DFT results

Crystal; Symmetry; Case; Method; Remark; Result
Rb2 Te5; #12; -; r2SCAN + SOC; The undoped crystal's own electrons and holes change the coefficient by 10 μV/K or more up to 10¹⁸ per cm³ at 600 K and up to 10¹⁹ at 900 K, and the second set's often at heavier doping and lower temperature too. Those values, of which some even have their sign reversed, hang on the gap, and on giving electrons and holes the same relaxation time. r2SCAN usually makes a gap too narrow. HSE06 gives these bands a gap of 0.76 eV; "Seebeck coeff. (intrinsic, 3rd most conductive direction, 300 K) 408 uV/K; Seebeck coeff. (intrinsic, 3rd most conductive direction, 600 K) 266 uV/K; Seebeck coeff. (intrinsic, 3rd most conductive direction, 900 K) 227 uV/K"
Ba3Nb1.5As0.5O8; R-3m; random alloy; hybrid DFT (HSE06); -; calculated E_g (with SOC) 6.24 eV
Ca3 Mo1 O6; #148; holes in the valence band; r2SCAN + SOC; The holes are so heavy that they may hop rather than move in bands, which the calculation assumes; "maximum S²σ/τ at room temperature 16 ×10¹⁰ W/(m K² s); maximum S²σ/τ at 600 K 21 ×10¹⁰ W/(m K² s); maximum S²σ/τ at 900 K 21 ×10¹⁰ W/(m K² s)"
Mg1 O12 Sr4 Ti3; #229; -; DFT (r2SCAN); -; density of states at the Fermi energy 0.36 per eV per atom
Rh1 Ru1 Sc1 Zr1; #216; -; revTPSS; -; formation energy -0.8 eV atom⁻¹
scheelite CaWO4; -; at T = 600 K; DFT (r2SCAN); -; "lattice contribution to the thermal conductivity 1.7 W/(m·K); phonon thermal conductivity of the isotopically pure crystal 1.7 W/(m·K); κ_ph with boundary scattering for 100 nm grains 1.6 W/(m·K); lattice contribution to the thermal diffusivity 0.58 mm²/s; isochoric heat capacity per unit volume 2.91 MJ/(m³ K); anharmonic linewidth/frequency (heat-capacity-weighted, %) 5.6"
Pt1 Sc2; #62; -; DFT (r2SCAN); -; formation energy -1.0 eV atom⁻¹
C6H10Cu2N20; #14; -; r2SCAN+rVV10; -; "H 1s PDOS per atom integrated over occupied states 0.7; occupied H 1s band centre relative to the VBM -6.16 eV"
Ir1 O6 Sr3(01-12); #148; Sr termination above 2 O, Sr and 2 O; DFT (r2SCAN); -; magnetic moment within the atomic spheres of the uppermost Ir atoms 1.10 μ_B
Pd1 S4 Ti2; #12; -; DFT (r2SCAN); -; bulk modulus B 87 GPa
Pt2 S6 V1; #148; opposite spins on successive (0001) layers; r2SCAN+rVV10; -; net spin moment 0.0 μ_B/atom
C1 Sc6 Sn2; #225; -; DFT (r2SCAN); -; "bare plasma frequency ω_pl 2.53 eV; v_F,rms 2.35 ×10⁵ m/s; resistivity–mean free path product (ρλ) 19.2 ×10⁻¹⁶ Ω m²; current spin polarisation P 5 %"
ZnIn2Ga9; P4/mmm; -; DFT (r2SCAN); -; mean atomic volume 19 A^3/atom
Mn1 O9 P3; #56; -; r2SCAN+U; -; "mean net atomic charge of Mn from Bader analysis 2.02 e; mean net atomic charge of P from Bader analysis 3.90 e; mean net atomic charge of O from Bader analysis -1.52 e"
Fr2 I6 Tl1 Y1; #225; -; r2SCAN+rVV10; -; "mean net atomic charge of Fr from Bader analysis 0.88 e; mean net atomic charge of Tl from Bader analysis 0.59 e; mean net atomic charge of Y from Bader analysis 1.96 e; mean net atomic charge of I from Bader analysis -0.72 e"
In5 Rh1 Zr1; #123; -; DFT (r2SCAN); -; "absorptive part of the interband relative permittivity at 3 eV 17; absorptive part of the interband relative permittivity at 5 eV 8.5"